Ta2MoSi2 (P4/mbm) by r2SCAN -> density of states at the Fermi level with spin-orbit coupling 0.52 per eV per atom
columbite magnesium niobate by r2SCAN -> wavenumber of the most intense infrared band 526 cm⁻¹, highest infrared intensity among the vibrational modes 1261 km/mol, IR intensity summed over all modes 11215 km/mol, highest infrared-active longitudinal optical mode frequency 905 cm⁻¹
Pt5CoV4 (Pmmm) by r2SCAN -> mass density 14.6 g/cm3
AgTl2K3Br6 (C2/m) by r2SCAN+rVV10 -> NN Ag–Br separation 2.95 Å, NN K–Br separation 3.18 Å, NN Tl–Br separation 3.26 Å
InSr3Ba (P21/c), neutral In vacancy, under indium-rich conditions by r2SCAN -> formation enthalpy 1.58 eV
Tl3VO4 (thallium(I) orthovanadate) (Imm2), holes by r2SCAN with spin–orbit coupling -> maximum S²σ/τ at 300 K for abs(S) ≥ 100 μV/K 9.3 ×10¹⁰ W/(m K² s)
AlGaO3 (Pna21) by r2SCAN -> 2p orbital population per O atom (occupied states) 5.0, VBM-referenced center of mass of the occupied O 2p partial DOS -2.65 eV
Cd2MgO3 (P-3m1), ε_biax = +0.75% in the (0001) plane by PBEsol -> average volume per atom 11.9 Å3/atom
PdTe2Se2 (C2/m) by r2SCAN+rVV10 -> 4p orbital population per Se atom (occupied states) 4.4, centroid of the occupied Se 4p PDOS (EF = 0) -3.05 eV
TcCeBa2O6 (Fm-3m) by r2SCAN -> largest on-site spin moment (sphere-integrated) 1.62 μB
In5ZnBa6 (Cmmm) by r2SCAN -> worst-axis ρ0λ 24.2 ×10⁻¹⁶ Ω m²
Cu6TiSc5 (Immm) by r2SCAN -> EFG Vzz (Ti) 0.86 ×10²¹ V/m², η of the EFG at Ti 0.31, absolute value of eQV_zz/h at the titanium nucleus 5.14 MHz, max. NQR freq. (Ti) 1.09 MHz